Computed values

rMS-RPBEl gives Ta2FeCoNi4 (Cmmm, orthorhombic) (remark: another spin order may be lower) a magnetic moment of 3.13 μB/formula unit. DFT (r2SCAN) gives MoNi12Al3 (P4/mmm, tetragonal) a magnetic moment of 1.18 μB/formula unit. r²SCAN+U predicts that CaFeSn(PO4)3 (R3c, rhombohedral) has a magnetic moment of 0.00 μB/formula unit. r²SCAN+rVV10 predicts that ZrTiSe4 (P2/m) has a magnetic moment of 0.00 μB/formula unit. r²SCAN-L predicts that post-perovskite Fe2O3 (remark: other calculations of this phase find no net moment) has a magnetic moment of 9.02 μB/formula unit. DFT (r2SCAN) predicts that LaAlN2 (Pna2_1, orthorhombic) has a magnetic moment of 0.00 μB/formula unit. DFT (r2SCAN) gives Na5Hf2F13 (C2/m) a magnetic moment of 0.00 μB/formula unit. r²SCAN+U predicts that BaW3O9 (Pmma, orthorhombic) has a magnetic moment of 0.00 μB/formula unit. hybrid DFT (HSE06) gives Cr2GeO5 (Cmcm, orthorhombic) a magnetic moment of 0.00 μB/formula unit. vdW-DF-cx gives anticotunnite Cs2Se a magnetic moment of 0.00 μB/formula unit. RPBE gives CeCu2Si2 (I4/mmm) (remark: in its own antiferromagnetic order) a magnetic moment of 0.00 μB/formula unit. DFT (r2SCAN) predicts that LaNiSb (P6_3/mmc, hexagonal) has a magnetic moment of 0.00 μB/formula unit. DFT (r2SCAN) gives Co3GeAs2 (P-62m, hexagonal) a magnetic moment of 0.00 μB/formula unit. DFT (r2SCAN) predicts that FeIr3Zn2 (Cmmm) has a magnetic moment of 0.00 μB/formula unit. r²SCAN+rVV10 predicts that Bi3Sb6Te (R3m, rhombohedral) has a magnetic moment of 0.00 μB/formula unit. r²SCANh gives La2MoH6 (Fm-3m, cubic) a magnetic moment of 0.00 μB/formula unit.